[r²SCAN with HSE06 band edges] Sr4Hf3SnO12 (space group P-1), Sn vacancy, in the growth that favours it most: formation energy in the +3 charge state with the Fermi level at the valence band maximum = 2.75 eV, formation energy in the 0 charge state with the Fermi level at the valence band maximum = 6.74 eV, formation energy in the -1 charge state with the Fermi level at the valence band maximum = 8.66 eV, formation energy in the -2 charge state with the Fermi level at the valence band maximum = 10.71 eV, formation energy in the -3 charge state with the Fermi level at the valence band maximum = 11.71 eV
[r²SCAN with HSE06 band edges] alarsite (aluminum arsenate), missing oxygen atom (V_O), Wyckoff position 6c at (0.11, 0.7, 0.28), growth conditions giving the defect its lowest formation energy (remark: further charges may be stable): formation energy in the +1 charge state with the Fermi level at the valence band maximum = -0.15 eV, formation energy in the 0 charge state with the Fermi level at the valence band maximum = 1.89 eV
[r²SCAN with HSE06 band edges] LaV2O9I (space group Pbcm), nickel substitutional on vanadium (Ni_V), 4c site (0.47, 0.25, 0), in equilibrium with the host's decomposition products: formation energy in the +3 charge state with the Fermi level at the valence band maximum = -0.07 eV, formation energy in the +2 charge state with the Fermi level at the valence band maximum = 0.00 eV, formation energy in the 0 charge state with the Fermi level at the valence band maximum = 2.37 eV, formation energy in the -1 charge state with the Fermi level at the valence band maximum = 4.24 eV, formation energy in the -2 charge state with the Fermi level at the valence band maximum = 6.14 eV
[r²SCAN with HSE06 band edges] Mg3Si6P8 (space group P4332), P vacancy, site 24e at 0.11 0.14 0.38, in the growth that favours it most (remark: further charges may be stable): formation energy in the +1 charge state with the Fermi level at the valence band maximum = 0.74 eV, formation energy in the 0 charge state with the Fermi level at the valence band maximum = 2.00 eV, formation energy in the -1 charge state with the Fermi level at the valence band maximum = 3.53 eV
[r²SCAN with HSE06 band edges] ZnSiAsP (space group Cc), arsenic-on-phosphorus antisite (As_P), in the growth environment that most promotes this defect: formation energy in the 0 charge state with the Fermi level at the valence band maximum = 0.06 eV
[r²SCAN+rVV10 with HSE06 band edges] Zn2HgSe3 (space group Cc), missing mercury atom (V_Hg), in the growth environment that most promotes this defect: formation energy in the +2 charge state with the Fermi level at the valence band maximum = 1.70 eV, formation energy in the +1 charge state with the Fermi level at the valence band maximum = 2.74 eV, formation energy in the 0 charge state with the Fermi level at the valence band maximum = 2.05 eV, formation energy in the -2 charge state with the Fermi level at the valence band maximum = 2.76 eV
[r²SCAN+rVV10 with HSE06 band edges] MgCaSrSbAs (space group Cmc2_1), missing magnesium atom (V_Mg), in the growth environment that most promotes this defect: formation energy in the +4 charge state with the Fermi level at the valence band maximum = 2.55 eV, formation energy in the +3 charge state with the Fermi level at the valence band maximum = 2.55 eV, formation energy in the +1 charge state with the Fermi level at the valence band maximum = 3.25 eV, formation energy in the -1 charge state with the Fermi level at the valence band maximum = 2.94 eV, formation energy in the -2 charge state with the Fermi level at the valence band maximum = 3.15 eV
[r²SCAN with HSE06 band edges] SrAs2O6 (space group P-31m), interstitial As, in the growth that favours it most: formation energy in the -1 charge state with the Fermi level at the valence band maximum = 9.99 eV
[r²SCAN with HSE06 band edges] NdBa2SbO6 (space group R-3), zirconium substitutional on neodymium (Zr_Nd), in the growth environment that most promotes this defect (remark: further charges may be stable): formation energy in the +1 charge state with the Fermi level at the valence band maximum = -2.86 eV
[r²SCAN with HSE06 band edges] Ge2ON2 (space group Cmc2_1), carbon substitutional on oxygen (C_O), assuming phase equilibrium with the bulk decomposition products (remark: further charges may be stable): formation energy in the +1 charge state with the Fermi level at the valence band maximum = 2.25 eV, formation energy in the 0 charge state with the Fermi level at the valence band maximum = 3.44 eV, formation energy in the -1 charge state with the Fermi level at the valence band maximum = 7.04 eV
[r²SCAN+rVV10 with HSE06 band edges] Sr3ScP3 (space group P21/c), interstitial Sr, in the growth that favours it most (remark: further charges may be stable): formation energy in the +2 charge state with the Fermi level at the valence band maximum = -2.35 eV, formation energy in the +1 charge state with the Fermi level at the valence band maximum = -0.62 eV
[r²SCAN with HSE06 band edges] Ga2SbP (space group I-42d), antimony-on-gallium antisite (Sb_Ga), in the growth environment that most promotes this defect (remark: further charges may be stable): formation energy in the +2 charge state with the Fermi level at the valence band maximum = 0.79 eV, formation energy in the +1 charge state with the Fermi level at the valence band maximum = 1.22 eV, formation energy in the 0 charge state with the Fermi level at the valence band maximum = 2.00 eV, formation energy in the -1 charge state with the Fermi level at the valence band maximum = 3.55 eV, formation energy in the -2 charge state with the Fermi level at the valence band maximum = 5.11 eV, formation energy in the -3 charge state with the Fermi level at the valence band maximum = 7.14 eV
[r²SCAN+rVV10 with HSE06 band edges] 2H-tungsten diselenide, aluminum interstitial (Al_i), in the growth environment that most promotes this defect (remark: further charges may be stable): formation energy in the +2 charge state with the Fermi level at the valence band maximum = 2.40 eV, formation energy in the +1 charge state with the Fermi level at the valence band maximum = 2.75 eV, formation energy in the 0 charge state with the Fermi level at the valence band maximum = 4.20 eV
[r²SCAN+rVV10 with HSE06 band edges] alpha-V2O5 (space group Pmmn), O vacancy, site 4e at 0.25 0.1 0.49, in the growth that favours it most (remark: further charges may be stable): formation energy in the +2 charge state with the Fermi level at the valence band maximum = -3.96 eV, formation energy in the +1 charge state with the Fermi level at the valence band maximum = -1.49 eV
[r²SCAN with HSE06 band edges] UBa2Na2O2S4 (space group P-1), fluorine substitutional on oxygen (F_O), in the growth environment that most promotes this defect: formation energy in the +1 charge state with the Fermi level at the valence band maximum = -0.53 eV, formation energy in the 0 charge state with the Fermi level at the valence band maximum = 0.36 eV
[r²SCAN+rVV10 with HSE06 band edges] BeZnTe2 (space group Pmn2_1), zinc-on-beryllium antisite (Zn_Be), in the growth environment that most promotes this defect: formation energy in the 0 charge state with the Fermi level at the valence band maximum = 0.04 eV
[r²SCAN+rVV10 with HSE06 band edges] Na3SmBr6 (space group R-3), Br vacancy, in the growth that favours it most: formation energy in the +1 charge state with the Fermi level at the valence band maximum = -2.78 eV, formation energy in the 0 charge state with the Fermi level at the valence band maximum = 1.55 eV, formation energy in the -1 charge state with the Fermi level at the valence band maximum = 6.67 eV
[r²SCAN+rVV10 with HSE06 band edges] Ca8AsP3I4 (space group R-3m), missing iodine atom (V_I), Wyckoff position 9d at (0.5, 0, 0.5), chemical potential limit that minimizes the defect formation energy: formation energy in the +1 charge state with the Fermi level at the valence band maximum = -0.53 eV, formation energy in the 0 charge state with the Fermi level at the valence band maximum = 0.79 eV, formation energy in the -1 charge state with the Fermi level at the valence band maximum = 3.10 eV
[r²SCAN with HSE06 band edges] CuGeAsS (space group R3m), europium substitutional on copper (Eu_Cu), in the growth environment that most promotes this defect (remark: further charges may be stable): formation energy in the +1 charge state with the Fermi level at the valence band maximum = 2.23 eV
[r²SCAN with HSE06 band edges] Zn2MgO3 (space group Imm2), interstitial magnesium (Mg_i), in the growth environment that most promotes this defect (remark: further charges may be stable): formation energy in the +2 charge state with the Fermi level at the valence band maximum = -1.46 eV
[r²SCAN with HSE06 band edges] BaGa4O7 (space group Pmn21), K on Ba's site, in the growth that favours it most (remark: further charges may be stable): formation energy in the 0 charge state with the Fermi level at the valence band maximum = 1.81 eV, formation energy in the -1 charge state with the Fermi level at the valence band maximum = 3.20 eV
[r²SCAN with HSE06 band edges] Ti2Tb2O5S2 (space group I4/mmm), oxygen-on-sulfur antisite (O_S), in the growth environment that most promotes this defect: formation energy in the +1 charge state with the Fermi level at the valence band maximum = 0.84 eV, formation energy in the 0 charge state with the Fermi level at the valence band maximum = 0.88 eV
[r²SCAN+rVV10 with HSE06 band edges] TaI2Cl3 (space group P-1), interstitial H, in the growth that favours it most: formation energy in the +1 charge state with the Fermi level at the valence band maximum = 0.06 eV, formation energy in the 0 charge state with the Fermi level at the valence band maximum = 1.52 eV, formation energy in the -1 charge state with the Fermi level at the valence band maximum = 3.66 eV
[r²SCAN+rVV10 with HSE06 band edges] 1T-HfS2 (space group P-3m1), S vacancy, in the growth that favours it most (remark: further charges may be stable): formation energy in the +2 charge state with the Fermi level at the valence band maximum = -0.93 eV, formation energy in the +1 charge state with the Fermi level at the valence band maximum = 0.83 eV, formation energy in the 0 charge state with the Fermi level at the valence band maximum = 2.67 eV